Computed values

cubic Ir2FeMg in Fm-3m; r2SCAN (remark: metallic, and in good metals electrons carry most of the heat); B/G: 1.94; speed of sound (longitudinal): 5.07 km s⁻¹; speed of sound (transverse waves): 2.80 km s⁻¹; average speed of sound: 3.12 km s⁻¹; Debye characteristic temperature: 386 K; amorphous limit of the lattice thermal conductivity: 1.0 W m-1 K-1